Computed values

Q: What does DFT (r2SCAN) give for Ag5BS4 [#59]?
A: The per-axis rms displacement of Ag atoms from equilibrium at 298 K is 0.147 Å, the per-axis rms displacement of B atoms from equilibrium at 298 K is 0.103 Å and the per-axis rms displacement of S atoms from equilibrium at 298 K is 0.112 Å.

Task: estimate the DFT (r2SCAN) result for CsAlF4·2H2O [#15].
Answer: per-axis rms displacement of Cs atoms from equilibrium at 298 K 0.145 Å, per-axis rms displacement of Al atoms from equilibrium at 298 K 0.111 Å, per-axis rms displacement of O atoms from equilibrium at 298 K 0.144 Å, per-axis rms displacement of H atoms from equilibrium at 298 K 0.168 Å and per-axis rms displacement of F atoms from equilibrium at 298 K 0.143 Å